Calculated properties

Compound  Space group  Case  Theory  Remark  Result
cubic Al$_{7}$Zr  Fm$\bar{3}$m  -  DFT-r2SCAN  -  volume-specific absorption cross-section σ$_{abs}$/V of a small sphere in H₂O (400–700 nm) 11 μm²/μm³; volume-specific absorption cross-section σ$_{abs}$/V of a small sphere in H₂O (700–1350 nm) 1.9 μm²/μm³
hexagonal CuLa$_{3}$Se$_{7}$Sn  P6$_{3}$  $\mathrm{Cu_{La}}$  r2SCAN+rVV10 with HSE06 band edges  -  number of unpaired electrons per defect of charge 0 0.00; number of unpaired electrons per defect of charge -1 1; number of unpaired electrons per defect of charge -2 0.00
monoclinic Ga$_{2}$In$_{2}$STe$_{5}$  Cm  $\mathrm{V_{Ga}}^{0}$ (site 2 of 2), 30-atom cell, from the pure elements  DFT-HSE06  doubtful: it includes the strain energy of another functional's geometry  defect formation enthalpy ΔH$_{f}$ 2.1 eV
Ge$_{2}$Sb$_{2}$Te$_{5}$ (0001) [P$\bar{3}$m1] with a ZrSe$_{3}$ (001) [P2$_{1}$/m] overlayer  -  -  r2SCAN+rVV10 with HSE06 band edges  -  VBM of the film relative to the substrate -0.64 eV; CBM of the film relative to the substrate -0.02 eV
orthorhombic CaMg$_{2}$N$_{4}$W  Pmn2$_{1}$  p-type transport  r2SCAN+SOC  -  300 K Seebeck coefficient when doped to 1e+18 carriers per cubic centimeter 749 μV K⁻¹; 300 K Seebeck coefficient when doped to 1e+19 carriers per cubic centimeter 552 μV K⁻¹; 300 K Seebeck coefficient when doped to 1e+20 carriers per cubic centimeter 358 μV K⁻¹; 300 K Seebeck coefficient when doped to 1e+21 carriers per cubic centimeter 186 μV K⁻¹
half-Heusler InLiSi  -  -  r2SCAN+rVV10  -  D$_{calc}$ 4.15 g/cm^3; decomposition energy (negative if stable) 38 meV per atom; cohesive energy 3.23 eV/atom
Y5CoSe4  I4/m  -  DFT-r2SCAN  -  Drude plasma energy ħΩ_p 0.45 eV; RMS Fermi velocity 1.30 ×10⁵ m/s; electrical resistivity times electron MFP 357 ×10⁻¹⁶ Ω m²; ħω_p,min 0.41 eV; largest principal value of ω$_{p}$ 0.52 eV; ρλ product along the best axis 244 ×10⁻¹⁶ Ω m²
cubic Ga$_{5}$O$_{12}$Sc$_{3}$  Ia$\bar{3}$d  $\mathrm{Ga_{Sc}}$  r2SCAN with HSE06 band edges  -  number of unpaired electrons per defect of charge +4 0.00; number of unpaired electrons per defect of charge +2 0.00; number of unpaired electrons per defect of charge +1 1; number of unpaired electrons per defect of charge 0 0.00; number of unpaired electrons per defect of charge -2 0.00
trigonal Ba$_{3}$Nb$_{2}$O$_{9}$Zn  P$\bar{3}$m1  $\mathrm{N_{O}}$, site 6i at 0.17 0.83 0.68, in the growth that favours it most  r2SCAN with HSE06 band edges  further charges may be stable  defect formation energy of the 0 charge state for E$_{F}$ at the valence band edge 2.59 eV; defect formation energy of the -1 charge state for E$_{F}$ at the valence band edge 4.26 eV
orthorhombic BrCl$_{2}$ILi$_{4}$  Pmn2$_{1}$  -  r2SCAN+rVV10  -  5p orbital population per I atom (occupied states) 5.7; centroid of the occupied I 5p PDOS (E$_{VBM}$ = 0) -0.51 eV; 4p orbital population per Br atom (occupied states) 5.7; centroid of the occupied Br 4p PDOS (E$_{VBM}$ = 0) -1.45 eV; 3p orbital population per Cl atom (occupied states) 5.8; centroid of the occupied Cl 3p PDOS (E$_{VBM}$ = 0) -2.21 eV
orthorhombic Ag$_{2}$SiSnTe$_{4}$  Fmm2  -  r2SCAN+rVV10  -  valence-band separation E$_{v1}$ − E$_{v2}$ 0.19 eV
triclinic Fe$_{4}$O$_{8}$Sr  P$\bar{1}$  -  r2SCAN+U  -  electron effective mass m$_{e}$* at 4° from a 1.5 m0; conduction-band effective mass 17° off the ac-plane normal 4.0 m0
tetragonal In2GaAlSb4  I-42m  -  PET-MAD-S 1.6 (machine-learned potential)  -  wavenumber of the lowest-lying optical phonon at the Brillouin zone centre (negative if imaginary) 49.51 cm^-1; average κ$_{L}$ at 300 K 13.20 W m⁻¹ K⁻¹; phonon thermal conductivity perpendicular to the c-axis at 300 K 13.97 W m⁻¹ K⁻¹; c-axis phonon thermal conductivity κ$_{ph}$ at T = 300 K 11.66 W m⁻¹ K⁻¹; Tr(κ$_{L}$)/3 at 300 K with zero isotopic mass variance 13.28 W m⁻¹ K⁻¹
Ca3Mn2N4  C2/m  -  DFT-r2SCAN  -  minimum Mn–N interatomic distance 1.89 Å; minimum Ca–N interatomic distance 2.39 Å
cubic Ba$_{6}$O$_{8}$Zr  Fm$\bar{3}$m  free carriers (electrons)  r2SCAN+SOC  -  peak thermoelectric power factor per relaxation time at 300 K for a thermopower magnitude of 100 μV/K or more 6.1 ×10¹⁰ W/(m K² s)
orthorhombic LiRb2Sb  No. 63  -  r2SCAN+rVV10 shifted to the HSE06 gap  -  a-axis refractive index at 589 nm 3.09; refractive index at 589 nm for light polarized along b 3.16; RI at 589 nm (along c) 3.18
CaZn2In2  I4/mmm  -  DFT-r2SCAN  -  bulk modulus K 56 GPa
monoclinic I$_{2}$N$_{2}$Sr  C2/m  -  r2SCAN+rVV10  -  in-plane m$_{e}$* 0.60 m0; m*$_{DOS}$ (electrons) 1.9 m0; N$_{C}$ (300 K) 6.6e+19 cm^-3; energy separation to the next conduction band 0.59 eV; effective mass of holes 2.7 m0; in-plane m$_{h}$* 1.9 m0
hexagonal FeLa$_{3}$O$_{6}$S$_{3}$W  P6$_{3}$/m  -  DFT-r2SCAN  -  MFA critical temperature T$_{c}$ 580 K; T$_{CW}$ -438 K; bandwidth of the spin-wave dispersion 71 meV; highest magnon speed 29 km/s
trigonal HgMgS$_{3}$Zn  P3m1  -  DFT-PBEsol  -  E$_{f}$ -0.8 eV/atom
cubic CoCr$_{3}$(111)  Pm$\bar{3}$n  terminated by a half-occupied layer of Cr over Co  DFT-r2SCAN  -  surface energy 2.6 J/m2
rhombohedral BiS$_{3}$Sc  R3c  -  DFT-r2SCAN  -  shear modulus G 26 GPa; E-modulus 69 GPa
tetragonal CuPt$_{2}$Y  P4/mmm  -  DFT-PBEsol  -  (ρλ)_avg over directions 28.48 10⁻¹⁶ Ω m²; product of resistivity and electron mean free path in the ab plane 31.23 10⁻¹⁶ Ω m²; out-of-plane (c-axis) ρλ product 24.21 10⁻¹⁶ Ω m²; isotropic Poisson ratio (VRH) 0.320; v$_{L}$ (polycrystal) 4.284 km/s; speed of sound (shear waves, polycrystal) 2.202 km/s
tetragonal Ga$_{2}$S$_{4}$Sb  I4/m  +1.6% biaxial strain in the (001) plane  DFT-PBEsol  -  wavenumber of the lowest-lying optical phonon at the Brillouin zone centre (negative if imaginary) -33.95 cm^-1
rhombohedral Ag$_{3}$Cl$_{6}$Sc  R$\bar{3}$  -  DFT-r2SCAN  -  in-plane (ab) electron effective mass 2.4 m0; electron effective mass along the c axis 25 m0
orthorhombic Ag$_{3}$Ga$_{3}$Mg$_{2}$  Pmmm  -  DFT-r2SCAN  -  shortest Ga–Ga distance 2.87 Å; minimum Mg–Ag interatomic distance 2.88 Å; minimum Ag–Ga interatomic distance 2.90 Å
tetragonal Ir$_{3}$Ni$_{4}$(103)  I4/mmm  terminated by Ni over Ni and Ir  DFT-r2SCAN  -  half the trace of the surface stress tensor (tensile positive) 2.2 N/m
SrN3F  P21/m  -  vdW-DF-cx  doubtful  reciprocal of the direction-averaged inverse hole effective mass 4.044 m0
monoclinic Au$_{6}$Ga$_{2}$Zn  C2/m  -  DFT-r2SCAN  -  reflectivity for light of wavelength 450 nm 69 %; reflectivity for light of wavelength 550 nm 77 %; reflectivity for light of wavelength 633 nm 80 %; reflectivity for light of wavelength 650 nm 80 %
monoclinic O$_{6}$RuSr$_{3}$  C2/m  -1.5% uniaxial strain along [100]  DFT-r2SCAN  -  total magnetic moment per atom 0.2 Bohr magnetons per atom
orthorhombic FeLa$_{2}$Sn$_{4}$  Amm2  -  DFT-r2SCAN  metallic, and in good metals electrons carry most of the heat  bulk/shear modulus ratio 1.69; speed of longitudinal sound waves 3.87 km/s; transverse elastic wave velocity v$_{t}$ 2.22 km/s; Debye velocity 2.47 km/s; T$_{D}$ 245 K; κ$_{min}$ 0.51 W m⁻¹ K⁻¹
monoclinic KNdO$_{12}$P$_{4}$  P2$_{1}$  -  r2SCAN shifted to the HSE06 gap  4f levels left out  direct absorption edge (α = 1 μm⁻¹) 7.92 eV; calculated E$_{onset}$ − E$_{g}$ 0.51 eV; direct absorption edge (α = 10 μm⁻¹) 8.66 eV; coefficient of direct absorption for 589 nm light 0.00 per μm; ideal solar cell efficiency for a 0.5 μm thick absorber with direct absorption only 0.0 %